First-principles data

crystal & space group & system & functional & lowest zone-center optical phonon frequency (negative if imaginary) [cm^-1] \\
\hline
TiPtZnIn & F$\bar{4}$3m & - & r2SCAN & 95.57 \\
HfCo$_2$Cu & P4/mmm & on the lattice of HfRh2Cu & LDA & 106.3 \\